Calculations on CsErP4O12 in P21/c, No. 14 with r²SCAN yield a stiffness matrix element C11 of 104 GPa, a stiffness matrix element C12 of 41.4 GPa, a stiffness matrix element C13 of 36.4 GPa, a stiffness matrix element C22 of 127 GPa, a stiffness matrix element C23 of 54.5 GPa and a stiffness matrix element C33 of 137 GPa. With r²SCAN, we obtain for ScNi4Sn in F-43m a Sc 3d PDOS per atom integrated over occupied states of 2.0, a centre of gravity of the occupied Sc 3d states with respect to the Fermi energy of -2.65 eV, a Ni 3d PDOS per atom integrated over occupied states of 8.9, a centre of gravity of the occupied Ni 3d states with respect to the Fermi energy of -2.01 eV, a Sn 5s PDOS per atom integrated over occupied states of 1.4 and a centre of gravity of the occupied Sn 5s states with respect to the Fermi energy of -8.64 eV. Calculations on LaLu2Zn in P4mm, No. 99 with PET-OMat-S (machine-learned potential) (remark: without LO-TO splitting) yield a top zone-centre optical mode of 129 cm-1. When ZnAl2Se4 (I-4) is measured, the density is 4.37 g/cm³ (direct experimental density, not x-ray). With r²SCAN, we obtain for ZnAl2Se4 in P-42c, No. 112 a theoretical density of 3.64 g/cc, an energy relative to the most stable decomposition products of 90 meV/atom and an E_coh of 3.58 eV/atom. With r2SCAN+rVV10, we obtain for Y6Bi3Sb2Se in C2/m, No. 12 a plasma frequency of 2.94 eV, an RMS Fermi velocity of 6.91 ×10⁵ m/s, a ρ0λ product of 40.3 ×10⁻¹⁶ Ω m², a lowest Drude plasma frequency of 2.71 eV, a maximum plasma frequency of 3.11 eV and a ρλ product along the best axis of 36.2 ×10⁻¹⁶ Ω m². Calculations on CaAs2 in P21/m, No. 11 with AM05 yield a volume of 23 Å3/atom. Calculations on TiTaC2 in P4/mmm with the bands' velocities (r2SCAN, with PBEsol's spin-orbit correction) yield a bare plasma frequency from the r2SCAN functional, after any correction for spin-orbit effects of 6.35 eV. With HSE, we obtain for fluorine incorporated on the oxygen sublattice in rhombohedral BaTiO3 in R3m, No. 160 (remark: further charges may be stable) a PL band width W(300 K) for hole capture by the 0 state of 0.72 eV.